## rocksalt lithium hydride
PBEsol results
cell volume (Z = 4): 63.04 Å³